DFT results

crystal & space group & theory & remark & total magnetic moment [μB/formula unit] \\
\hline
CrRh6Ag & P4/mmm & AM05 & - & 0.41 \\
Fe5Ni4 & I4/mmm & DFT-r2SCAN & - & 17.02 \\
K4Sn & Im-3m & r2SCAN+rVV10 & - & 0.00 \\
Ti3MoN5 & C2/m & DFT-r2SCAN & the magnetic order is undecided & 0.15 \\